First-principles data

compound & space group & method & result \\
\hline
KAgPuBr5 & C2/c & r2SCAN+U & electric field gradient V$_{zz}$ at K 1.71 ×10²¹ V/m²; EFG asymmetry parameter η at the K site 0.67; magnitude of e²qQ/h at the K site 2.49 MHz; K NQR frequency ν$_{NQR}$ (highest line) 1.34 MHz; electric field gradient V$_{zz}$ at Ag -2.44 ×10²¹ V/m²; EFG asymmetry parameter η at the Ag site 0.88 \\
LiCr$_2$TiSe$_6$ & P$\bar{3}$m1 & r2SCAN+rVV10 & electric field gradient V$_{zz}$ at Li -0.02 ×10²¹ V/m²; electric field gradient V$_{zz}$ at Cr -0.13 ×10²¹ V/m²; EFG asymmetry parameter η at the Cr site 0.00; magnitude of e²qQ/h at the Cr site 0.486 MHz; Cr NQR frequency ν$_{NQR}$ (highest line) 0.243 MHz; electric field gradient V$_{zz}$ at Ti -1.71 ×10²¹ V/m² \\
Li$_2$VWO$_6$ & P1 & r2SCAN+U & electric field gradient V$_{zz}$ at V 8.78 ×10²¹ V/m²; EFG asymmetry parameter η at the V site 0.07; magnitude of e²qQ/h at the V site 11.0 MHz; V NQR frequency ν$_{NQR}$ (highest line) 2.36 MHz; electric field gradient V$_{zz}$ at W 34.3 ×10²¹ V/m²; EFG asymmetry parameter η at the W site 0.09 \\
tetragonal lithium iodate & - & DFT (r2SCAN) & electric field gradient V$_{zz}$ at Li 0.083 ×10²¹ V/m²; EFG asymmetry parameter η at the Li site 0.73; magnitude of e²qQ/h at the Li site 0.081 MHz; Li NQR frequency ν$_{NQR}$ (highest line) 0.044 MHz; electric field gradient V$_{zz}$ at I -54.7 ×10²¹ V/m²; EFG asymmetry parameter η at the I site 0.03 \\
alpha-pearl ash & - & DFT (r2SCAN) & electric field gradient V$_{zz}$ at C 3.14 ×10²¹ V/m²; EFG asymmetry parameter η at the C site 0.00; electric field gradient V$_{zz}$ at O -12.0 ×10²¹ V/m²; EFG asymmetry parameter η at the O site 0.97; magnitude of e²qQ/h at the O site 7.43 MHz; O NQR frequency ν$_{NQR}$ (highest line) 1.98 MHz \\
Mg$_2$RhZn$_6$ & P$\bar{3}$m1 & DFT (r2SCAN) & electric field gradient V$_{zz}$ at Mg 1.35 ×10²¹ V/m²; EFG asymmetry parameter η at the Mg site 0.00; magnitude of e²qQ/h at the Mg site 6.47 MHz; Mg NQR frequency ν$_{NQR}$ (highest line) 1.94 MHz; electric field gradient V$_{zz}$ at Rh -4.95 ×10²¹ V/m²; EFG asymmetry parameter η at the Rh site 0.00 \\
Pt2ZrSi & Cmcm & DFT (r2SCAN) & electric field gradient V$_{zz}$ at Zr -1.75 ×10²¹ V/m²; EFG asymmetry parameter η at the Zr site 0.92; magnitude of e²qQ/h at the Zr site 7.46 MHz; Zr NQR frequency ν$_{NQR}$ (highest line) 2.00 MHz; electric field gradient V$_{zz}$ at Si -0.43 ×10²¹ V/m² \\
NiAl$_6$ & Cmcm & DFT (r2SCAN) & electric field gradient V$_{zz}$ at Ni 1.13 ×10²¹ V/m²; EFG asymmetry parameter η at the Ni site 0.58; magnitude of e²qQ/h at the Ni site 4.44 MHz; Ni NQR frequency ν$_{NQR}$ (highest line) 2.34 MHz \\
CsNbWO$_6$ & Imma & DFT (r2SCAN) & electric field gradient V$_{zz}$ at Cs -0.26 ×10²¹ V/m²; EFG asymmetry parameter η at the Cs site 0.54; magnitude of e²qQ/h at the Cs site 0.021 MHz; Cs NQR frequency ν$_{NQR}$ (highest line) 0.004 MHz; electric field gradient V$_{zz}$ at Nb -6.14 ×10²¹ V/m²; EFG asymmetry parameter η at the Nb site 0.49 \\
Y4SnTe3 & I4/mmm & r2SCAN+rVV10 & electric field gradient V$_{zz}$ at Sn -4.23 ×10²¹ V/m²; EFG asymmetry parameter η at the Sn site 0.00 \\
MnRhO4 & I41md & r2SCAN+U & electric field gradient V$_{zz}$ at Mn 2.32 ×10²¹ V/m²; EFG asymmetry parameter η at the Mn site 0.56; magnitude of e²qQ/h at the Mn site 18.5 MHz; Mn NQR frequency ν$_{NQR}$ (highest line) 5.25 MHz; electric field gradient V$_{zz}$ at Rh -7.35 ×10²¹ V/m²; EFG asymmetry parameter η at the Rh site 0.21 \\
BaEu$_2$Mn$_2$O$_7$ & Cmcm & r2SCAN+U & electric field gradient V$_{zz}$ at Ba 7.04 ×10²¹ V/m²; EFG asymmetry parameter η at the Ba site 0.05; magnitude of e²qQ/h at the Ba site 40.2 MHz; Ba NQR frequency ν$_{NQR}$ (highest line) 20.1 MHz; electric field gradient V$_{zz}$ at Mn 1.69 ×10²¹ V/m²; EFG asymmetry parameter η at the Mn site 0.08 \\